| Crystal | Symmetry | System | Method | Remark | Result |
|---|---|---|---|---|---|
| Ba$_{4}$GeN$_{4}$ | P$\bar{1}$ | - | r²SCAN shifted to the HSE06 gap | - | refractive index at 589 nm (at 21° from b) 2.81; refractive index at 589 nm (at 11° from c) 2.93; refractive index at 589 nm (at 51° from a) 3.00 |
| RhNiY$_{2}$ | P2$_{1}$/m | - | r²SCAN | - | interband ε2 (3 eV) 13; interband ε2 (5 eV) 5.2 |
| R$\bar{3}$m KLuS$_{2}$(10$\bar{1}$4)/Pm$\bar{3}$m KZnF$_{3}$(110) | - | - | r²SCAN+rVV10 with HSE06 band edges | - | valence offset (film less substrate) 4.06 eV; conduction offset (film less substrate) 0.968 eV |
| Sr$_{2}$SiB$_{2}$O$_{7}$ | P$\bar{4}$2$_{1}$m | - | r²SCAN | - | formation energy -3.0 eV per atom |
| La2NiPt0.75Mn0.25O6 | P21/c | random alloy | r²SCAN+U | - | mean sizes of spin moments in atomic spheres (Ni) 1.66 μB; mean sizes of spin moments in atomic spheres (Mn) 2.76 μB; mean sizes of spin moments in atomic spheres (Pt) 0.06 μB |
| Pb2STe | - | sheet | GGA-PBEsol | doubtful: it relaxed to a cell whose proportions differ from the given one's by over 8% | ionization energy 4.2 eV |
| VRh2Ga | P4/mmm | - | GGA-PBEsol | - | bulk modulus 235 GPa |
| MoIn$_{2}$SbO$_{8}$ | Cmmm | - | r²SCAN+U | - | theoretical band gap 2.4 eV |